r²SCAN+rVV10 predicts that triclinic VP2O4Cl7 (space group P-1, #2) has a unit cell volume (Z = 2) of 606.5 Å³ and a volume per atom of 21.66 Å³.
DFT (r2SCAN) gives tetragonal AlAgSc4Si4 (space group P4/m, #83) a volume of the unit cell of 175.8 Å³, a number of atoms in the cell of 10 and a volume per atom of 17.58 Å³.
r²SCAN+U gives rhombohedral Ni2Ba3O6 (space group R-3c, #167) a unit cell volume (hexagonal axes, 66 atoms) of 959.6 Å³.
MS-B86bl gives monoclinic PbSnSSe (space group P2/m, #10) a unit cell volume of 217.6 Å³, a number of atoms in the cell of 8 and a volume per atom of 27.20 Å³.
DFT (PBE) predicts that δ-Al3Ni2 (space group P-3m1) has a cell volume (5 atoms) of 69.42 Å³.
r²SCAN+rVV10 predicts that ScIn3S6 (space group R32) has a cell volume V (hexagonal axes) of 5230 Å³ and a number of formula units Z of 24.
vdW-DF3-opt2 predicts that TaS2 (space group P63mc) has a volume of the conventional unit cell of 228.5 Å³ and a number of atoms in the cell of 12.
DFT (r2SCAN) gives monoclinic Cs2TeF7 (space group C2/c, #15) a cell volume V of 766.8 Å³ and a number of atoms in the cell of 40.